{"compound": "fluorite-type PtIn2", "method": "r2SCAN", "unit-cell volume (Z = 4) [Å³]": 263.4, "volume per atom [Å³]": 21.95}
{"compound": "MoAg2", "space_group": "R-3m", "method": "EAM (force field)", "volume of the unit cell (hexagonal axes, 9 atoms) [Å³]": 156.5}
{"compound": "LaAl", "space_group": "Pm-3m", "method": "PBEsol", "volume of the unit cell [Å³]": 52.83, "number of atoms in the cell": 2}
{"compound": "tantalum niobium nitride Ta2NbN3", "space_group": "P-62m", "method": "r2SCAN", "volume of the conventional unit cell [Å³]": 68.22, "number of formula units Z": 1}
{"compound": "BaZrAl4Si2Ge2", "space_group": "P2/m", "method": "vdW-DF-C09", "volume of the conventional unit cell (10 atoms) [Å³]": 212.3}
{"compound": "Ca4Cd4Si3Ge", "space_group": "I4mm", "method": "PBEsol", "unit cell volume [Å³]": 542.1, "number of atoms in the cell": 24, "volume per atom [Å³]": 22.59}
{"compound": "Sn2IF3", "space_group": "Pmmn", "method": "HSE06+D3", "volume of the conventional unit cell [Å³]": 267.5, "number of atoms in the cell": 12}
{"compound": "cesium rubidium sodium phosphide Cs3RbNa2P2", "space_group": "P3m1", "method": "HSE06", "remark": "doubtful: it relaxed to a cell whose proportions differ from the given one's by over 8%", "unit cell volume [Å³]": 323.3, "number of formula units Z": 1, "volume per atom [Å³]": 40.41}
{"compound": "zirconium silicate", "space_group": "P21", "method": "SevenNet-l3i5 (machine-learned potential)", "unit-cell volume [Å³]": 123.5, "number of formula units Z": 2, "volume per atom [Å³]": 10.29}
{"compound": "MgAl2O4", "space_group": "R3m", "method": "r2SCAN", "unit cell volume (hexagonal axes) [Å³]": 394.0, "number of atoms in the cell": 42}
{"compound": "NiCu2Al4", "space_group": "I4/mmm", "method": "r2SCAN", "cell volume (Z = 2) [Å³]": 193.2}
{"compound": "PbVO2H", "space_group": "P4/mmm", "method": "SOGGA", "remark": "not the ground state; doubtful", "conventional cell volume [Å³]": 56.13, "number of formula units Z": 1}
{"compound": "rock-salt silver chloride", "method": "AFQMC", "unit-cell volume [Å³]": 169.6, "number of formula units Z": 4, "volume per atom [Å³]": 21.20}
{"compound": "ordered Sn0.5Ge3.5C", "space_group": "I-4m2", "method": "r2SCAN+D3(BJ)", "cell volume V (20 atoms) [Å³]": 378.0}
{"compound": "Li4Cu2Te2Se", "space_group": "P-3m1", "method": "r2SCAN+D4", "unit cell volume [Å³]": 174.7, "number of formula units Z": 1}
{"compound": "silver platinum selenide Ag4PtSe3", "space_group": "I4/m", "method": "r2SCAN+rVV10", "cell volume V [Å³]": 1277, "number of atoms in the cell": 64}
{"compound": "Hf2N2O", "space_group": "I4/mmm", "method": "PBEsol+U", "conventional cell volume (Z = 2) [Å³]": 170.1}
{"compound": "GaIn2SbTe6", "space_group": "Pm", "method": "rVV10", "cell volume V (Z = 1) [Å³]": 318.1, "volume per atom [Å³]": 31.81}
{"compound": "yttrium aluminum silicide Y2Al3Si2", "space_group": "C2/m", "method": "r2SCAN", "volume of the conventional unit cell (14 atoms) [Å³]": 266.5, "volume per atom [Å³]": 19.04}
{"compound": "Mg2Pd8Al intermetallic", "space_group": "C2/m", "method": "r2SCAN", "cell volume V (22 atoms) [Å³]": 330.9}
{"compound": "FrRb2F3", "space_group": "Immm", "method": "r2SCAN", "cell volume V (12 atoms) [Å³]": 296.8, "volume per atom [Å³]": 24.73}
{"compound": "HfTi3As2", "space_group": "I4mm", "method": "r2SCAN", "unit-cell volume (12 atoms) [Å³]": 199.4}
{"compound": "BaRu2O5", "space_group": "P63mc", "method": "r2SCAN", "unit cell volume (64 atoms) [Å³]": 828.2, "volume per atom [Å³]": 12.94}
{"compound": "Y3In3ZrTe8", "space_group": "R-3m", "method": "r2SCAN", "cell volume V (hexagonal axes) [Å³]": 1572, "number of formula units Z": 3}